First-principles data

MgFe2Al2GeV2O12 [R3], start: HSE06 by spin-polarised G0W0 from HSE06 → margin from the conduction edge up to the lowest empty d level by G0W0 from HSE06 0.00 eV